Computed values

Pmmn CuTe(001) on a Pnma MoO3(100) substrate was studied in r²SCAN+rVV10 (remark: this method failed a lab check: work of separation), where its work of separation equals 0.302 J/m². P4/mmm PdHg(101) on Pm-3n W(100) was studied in r²SCAN+rVV10, where its work of separation equals 3.60 J/m², its shortest distance across equals 2.65 Å and its contact potential equals -0.46 eV.